Calculated properties

As4Ga3In3P2 [#156] by r2SCAN meta-GGA -> lowest optical phonon at the zone centre (negative if imaginary) 33.49 cm⁻¹, mean lattice thermal conductivity at 300 K 15.95 W/(m K), lattice thermal conductivity across the c axis at 300 K 18.55 W/(m K), mean lattice thermal conductivity at 300 K with a single isotope of each element 16.08 W/(m K)
Au9LiPd2 [#164] by HSE06 hybrid DFT -> lowest optical phonon at the zone centre (negative if imaginary) 48.29 cm⁻¹
La5As3 [P63/mcm] by SevenNet-0 (machine-learned potential) (remark: doubtful: it relaxed to a cell whose proportions differ from the given one's by over 8%) -> lowest optical phonon at the zone centre (negative if imaginary) -27.88 cm⁻¹
Sc2Se [P4/nmm] by HSE06 hybrid DFT -> lowest optical phonon at the zone centre (negative if imaginary) 95.44 cm⁻¹
AgCl6Ta [#148], at 1.5 GPa by PET-OMAD-S (machine-learned potential) -> lowest optical phonon at the zone centre (negative if imaginary) 54.44 cm⁻¹
BaGaPd [#129] by r2SCAN meta-GGA -> lowest optical phonon at the zone centre (negative if imaginary) 14.29 cm⁻¹
As2BaNi2 [#164] by PET-OMat-S (machine-learned potential) -> lowest optical phonon at the zone centre (negative if imaginary) 74.91 cm⁻¹
S3Sb2 [#31] by HSE06+D3(BJ) -> lowest optical phonon at the zone centre (negative if imaginary) 35.90 cm⁻¹